Calculated properties

At the DFT-r2SCAN level, TiV2NbO8 (space group P2/m) shows a cell volume (Z = 1) of 127.2 Å³. According to HSE06+D3, orthorhombic F (space group Fmmm) (remark: doubtful: two programs disagree under rVV10) has a cell volume of 127.5 Å³, a number of atoms in the cell of 8 and a volume per atom of 15.93 Å³.